- half-Heusler TaRhSn: DFT-PBEsol unit cell volume 229.4 Å³, number of atoms in the cell 12
- triclinic Cu2In2TeSeS2 [P1, No. 1]: DFT-r2SCAN volume of the unit cell 386.6 Å³, number of formula units Z 2
- monoclinic Mn(SCN)2 (manganese(II) thiocyanate) [C2/m, No. 12]: r2SCAN+rVV10 volume of the unit cell 243.6 Å³, number of formula units Z 2, volume per atom 17.40 Å³
- tetragonal CsRbClBr [P4/mmm, No. 123]: PET-OMAD-S (machine-learned potential) cell volume 163.6 Å³, number of formula units Z 1
- hexagonal La2Ga2Br [P63/mmc, No. 194]: r2SCAN+rVV10 cell volume (Z = 2) 262.8 Å³
- Y6InAlN8 [C2/m]: DFT-PBEsol cell volume 426.8 Å³, number of formula units Z 2, volume per atom 13.34 Å³
- CsCl-type PdIn: DFT-r2SCAN unit cell volume (Z = 1) 34.88 Å³
- monoclinic AgCuGa2Te3S [Cm, No. 8]: BEEF-vdW unit-cell volume (Z = 2) 448.5 Å³
- monoclinic Zr2Hf2Ge3 [C2/m, No. 12]: DFT-r2SCAN cell volume 300.4 Å³, number of atoms in the cell 14, volume per atom 21.46 Å³
- tetragonal W2Ta3Ni [P4/mmm, No. 123]: MACE-MPA-0 (machine-learned potential) unit-cell volume (6 atoms) 97.65 Å³, volume per atom 16.28 Å³
- orthorhombic FeCo4Pd3Pt2 [Pmmm, No. 47]: EAM (force field) cell volume 130.3 Å³, number of formula units Z 1
- tetragonal Co3RhSi8 [P422, No. 89]: SevenNet-l3i5 (machine-learned potential) unit cell volume 151.7 Å³, number of formula units Z 1